Simulation summary

Crystal & Symmetry & Case & Method & Remark & Result \\
\hline
Au2 O11 Se4 & C2/c & - & r2SCAN meta-GGA & - & Au 5d electron count per atom (filled states) 8.8; normalized first moment of the occupied Au 5d projected density of states about the VBM -3.39 eV; Se 4p electron count per atom (filled states) 2.1; normalized first moment of the occupied Se 4p projected density of states about the VBM -4.72 eV; O 2p electron count per atom (filled states) 4.8; normalized first moment of the occupied O 2p projected density of states about the VBM -2.90 eV \\
La$_{4}$Ni$_{2}$Cu$_{5}$ intermetallic & P2/m & - & r2SCAN meta-GGA & - & density of electronic states at ε$_{F}$ 0.68 per eV per atom \\
C$_{6}$H$_{4}$BrNO & P2$_{1}$/c & under an applied pressure of 6 GPa & rVV10 & doubtful & harmonic average of the effective mass of holes over crystal directions 7.587 m0 \\
AgCm$_{2}$Cl$_{8}$ & C2/m & - & r2SCAN+rVV10 & - & energy above the hull (EAH) 29 meV atom⁻¹; E$_{coh}$ 4.04 eV per atom; volumetric mass density 5.61 g/cc; net magnetisation 13 μB per formula unit; formation enthalpy with spin-orbit coupling -2.024 eV per atom \\